- alpha-Cu2As2O7: r²SCAN magnetic moment per atom 0.00 Bohr magnetons per atom
- Rb2U2ZrS6 [C2/m]: r²SCAN+rVV10 magnetic moment per atom 0.55 Bohr magnetons per atom
- Rb4CaO3 [#9]: r²SCAN magnetic moment per atom 0.00 Bohr magnetons per atom
- Co5Pt6Cu, slab cut parallel to the (010) plane, thickness ≈ 11 Å, indexed as {110} in the underlying tetragonal cell: HSE06 (remark: doubtful: the cells may be in different spin or electronic states, so their differences needn't come from the stated change) magnetic moment per atom 1.14 Bohr magnetons per atom
- TlSnVCl6 [#149]: r²SCAN+U+rVV10 magnetic moment per atom 0.22 Bohr magnetons per atom
- Ni3In [#194]: r²SCAN magnetic moment per atom 0.21 Bohr magnetons per atom
- Zr6Ru7Al16 [#225]: r²SCAN magnetic moment per atom 0.00 Bohr magnetons per atom
- Cd(H2PO2)2 [#15]: r²SCAN+rVV10 magnetic moment per atom 0.00 Bohr magnetons per atom